HSE12 run on PtPdCo3 (Imm2, no. 44) finished: DOS within ~0.4 eV of EF = 0.281 states/eV per atom, degree of spin polarisation around EF = -19.99 %, largest on-site spin moment = 2.300 Bohr magnetons
SCAN+rVV10 run on BaSrMg4 (F-43m), neutral H interstitial, 24-atom cell finished: DOS within ~0.4 eV of EF = 0.729 states/eV per atom
vdW-DF run on MnRuNiAl (F-43m, no. 216), Al_Ru⁰ defect, 32-atom cell finished: DOS within ~0.4 eV of EF = 0.607 states/eV per atom, degree of spin polarisation around EF = 41.95 %, net spin magnetic moment per cell = 32.48 Bohr magnetons, largest on-site spin moment = 3.342 Bohr magnetons
TASK run on Sr2RuGaN (P4/mmm, no. 123) finished: DOS within ~0.4 eV of EF = 0.424 states/eV per atom
DFT (r2SCAN) run on Zr2Si (I4/mcm, no. 140) finished: DOS within ~0.4 eV of EF = 0.499 states/eV per atom, highest Γ-point phonon frequency of the simulation cell = 337.0 1/cm
DFT (LDA) run on SnGe2 (Cm, no. 8), Sb_Ge defect (site 6 of 8), 1 in 24 finished: DOS within ~0.4 eV of EF = 0.176 states/eV per atom
DFT (LDA) run on L12 TiPd3 finished: DOS within ~0.4 eV of EF = 0.925 states/eV per atom
DFT (r2SCAN) run on ZrNbAlC (P63mc, no. 186), In_Al defect, 1 in 8 finished: DOS within ~0.4 eV of EF = 0.337 states/eV per atom